Calculated properties

PtNi6 (R-3, no. 148)
functional: hybrid DFT (HSE06)
remark: another spin order may be lower
net magnetic moment: 5.87 μB per formula unit

anticotunnite sodium sulphide
functional: DFT (r2SCAN)
total magnetic moment per formula unit: 0.00 μB

Ta3Ru (Fm-3m, no. 225)
functional: DFT (r2SCAN)
magnetic moment per formula unit: 0.00 μB

FeAg3 (Pmm2, no. 25)
functional: DFT-PBEsol
remark: another spin order may be lower
magnetic moment: 2.96 μB/formula unit

TiMo3C3 (Pm-3m, no. 221)
functional: DFT (r2SCAN)
net magnetic moment: 0.00 μB per formula unit

SrNi2Sn2 (P4/nmm, no. 129)
functional: DFT-PBE
net moment per formula unit: 0.00 μB

TlAsSe3 (R3m)
functional: r2SCAN+rVV10
magnetic moment per formula unit: 0.00 μB

V2FeCoPd6Ni6 (I-42m)
functional: rSCAN
remark: another spin order may be lower
magnetic moment: 11.61 μB per formula unit

CdCl2-type nickel(II) iodide
functional: DFT (LDA)
remark: not the ground state
total magnetic moment per formula unit: 1.86 μB

PaI5Br (Imm2, no. 44)
functional: r2SCAN+rVV10
magnetic moment: 0.16 μB per formula unit

Hg3Ga2Te5Cl2 (Amm2, no. 38)
functional: vdW-DF-cx
total spin moment: 0.00 μB/formula unit

RbTbTe2 (R-3m, no. 166)
functional: DFT-PBE
remark: 4f moments left out
magnetic moment: 0.00 μB per formula unit

Co3Pt6Ni2Pd (P-1, no. 2)
functional: vdW-DF-cx
remark: another spin order may be lower
net moment: 9.09 μB per formula unit

Fe(OH)F (Pnma)
functional: DFT (r2SCAN)
total magnetic moment per formula unit: 0.00 μB

C15 NbCr2 (Fd-3m)
functional: LAK
remark: in its own antiferromagnetic order
total magnetic moment: 0.00 μB per formula unit

Tl2Ce2NpS6 (C2/m)
functional: r2SCAN+rVV10
total spin moment per formula unit: 5.00 μB